## RbAgAuBr6 in P1
r²SCAN+rVV10 results
unsigned on-site spin magnetic moment (Ag, w/ SOC): 0.28 μ_B
net spin magnetisation including spin-orbit coupling: 0.99 μB per formula unit

## Sr8RhAu2 in C2/m
r²SCAN results
rhodium electric field gradient (Vzz): -2.76 ×10²¹ V/m²
rhodium electric field gradient (EFG) asymmetry parameter: 0.46

## Zn3TeS2 in Cc, sulfur on the tellurium site, in the growth that favours it most
r²SCAN with HSE06 band edges results
formation energy E_f of the defect with charge 0 for a Fermi level at the top of the valence band: 0.09 eV

## Na3Ba3AsSb2 in P-62m, (10-10) surface, 21.6 Å film
revTPSS results
remark: doubtful: it includes the strain energy of another functional's geometry
surface energy γ: 0.60 J m⁻²

## InAl3P4 in P-43m, electrons
HSE06 with spin–orbit coupling results
thermopower S with 1e+18 carriers/cm³ at 900 K: -645 uV/K
thermopower S with 1e+19 carriers/cm³ at 900 K: -448 uV/K
thermopower S with 1e+20 carriers/cm³ at 900 K: -255 uV/K
thermopower S with 1e+21 carriers/cm³ at 900 K: -103 uV/K

## CuMnWO6 in P42nm
r²SCAN+U results
atomic volume: 10.3 Å³/atom

## GaB5P6 in P3m1, oxygen substitutional on phosphorus (site 2 of 6), 16.7% O
HSE results
DOS near EF (about ±0.4 eV): 0.106 states/eV per atom

## La4Ag3In in R-3m
r²SCAN results
5s-projected electron count per In site in the occupied bands: 1.2
band center ε_5s − EF of occupied In states: -5.42 eV
5p-projected electron count per In site in the occupied bands: 2.3
band center ε_5p − EF of occupied In states: -1.39 eV

## Ru3Ir2ZnSi4 in P4/mmm
r²SCAN results
atomic volume: 12.8 Å³/atom

## NbZnCd2 in P4/mmm
r²SCAN results
remark: doubtful: it includes the strain energy of another functional's geometry
enthalpy of formation: 0.07 eV per atom

## CsCl-type PdAl
r²SCAN results
bulk modulus: 173 GPa

## BaGeSe3 in Cmce, at 300 K
r²SCAN+rVV10 results
κL: 0.65 W m-1 K-1
phonon thermal conductivity of the isotopically pure crystal: 0.66 W m-1 K-1
phonon thermal conductivity κph in grains of size 100 nm: 0.54 W m-1 K-1
thermal diffusivity α (lattice only): 0.48 mm²/s
ρc_v: 1.37 MJ/(m³ K)
heat-capacity-weighted phonon–phonon linewidth in per cent of frequency: 4.3

## Li2AgBrCl2 in Cmc21
r²SCAN results
effective hole mass along the crystallographic c axis: 0.82 m₀

## Y5RuRh2 in Pbam
r²SCAN results
optical absorption per unit volume of a small spherical particle in water between 400 and 700 nm: 13 μm²/μm³
optical absorption per unit volume of a small spherical particle in water between 700 and 1350 nm: 5.2 μm²/μm³

## La8MgCo2 in C2/m
r²SCAN results
absolute value of the nuclear quadrupole coupling constant of cobalt: 62.9 MHz
highest nuclear quadrupole resonance frequency of cobalt: 13.0 MHz

## ScMnRuAl in F-43m
r²SCAN results
elastic modulus c11: 217 GPa
elastic modulus c12: 93.1 GPa
elastic modulus c44: 101 GPa